According to PET-OMat-S (machine-learned potential), tetragonal NdPd2Pb2 in No. 139 (remark: not the ground state) has a cell volume (10 atoms) of 249.8 Å³ and a volume per atom of 24.98 Å³.
According to PET-OMAD-S+D3(BJ) (machine-learned potential), Ga<sub>5</sub>AlSb<sub>6</sub> in P3m1, #156 has a cell volume of 331.4 Å³ and a number of formula units Z of 1.
At the r2SCAN+rVV10 level, WNbS<sub>2</sub>Se<sub>2</sub> in R3m, #160 shows a cell volume (hexagonal axes, Z = 3) of 360.0 Å³.
According to DFT-r2SCAN, L12 PtNi3 in Pm-3m has a cell volume (4 atoms) of 47.58 Å³ and a volume per atom of 11.89 Å³.
At the PBEsol+D3(BJ) level, Cu2AsCl in P3m1 shows a cell volume of 62.65 Å³ and a number of atoms in the cell of 4.
According to DFT-PBEsol, SrPd<sub>5</sub> in F-43m, #216 has a cell volume of 419.2 Å³ and a number of formula units Z of 4.
According to DFT-PBEsol, TbCuP<sub>2</sub> in I-4m2, #119 has a cell volume (8 atoms) of 136.2 Å³.
According to DFT-r2SCAN, LiRu<sub>2</sub>Si in Fm-3m, #225 has a cell volume (Z = 4) of 191.4 Å³.
At the DFT-r2SCAN level, KFeP<sub>2</sub>S<sub>7</sub> in C2, #5 shows a cell volume (22 atoms) of 533.7 Å³ and a volume per atom of 24.26 Å³.
According to MACE-MPA-0 (machine-learned potential), FeCoCu in P3m1 has a cell volume of 35.11 Å³, a number of atoms in the cell of 3 and a volume per atom of 11.70 Å³.
According to EAM (force field), Ti<sub>4</sub>AuAg in P4/mmm, #123 (remark: doubtful: it relaxed to a cell whose proportions differ from the given one's by over 8%) has a cell volume of 107.8 Å³ and a number of atoms in the cell of 6.
At the DFT-r2SCAN level, Ho6Mn23 in Fm-3m shows a cell volume (Z = 4) of 2037 Å³.
At the DFT-HSE06 level, Sr<sub>2</sub>LaNbO<sub>6</sub> in C2/m, #12 shows a cell volume (20 atoms) of 301.7 Å³.
According to DFT-r2SCAN, CaPO3F in Cc has a cell volume (24 atoms) of 286.6 Å³ and a volume per atom of 11.94 Å³.
According to PBE+D3(BJ), SnSSe in P3m1, #156 has a cell volume (9 atoms) of 215.3 Å³.
According to DFT-r2SCAN, CaMg<sub>2</sub>Pd in Cmcm, #63 has a cell volume of 369.1 Å³ and a number of atoms in the cell of 16.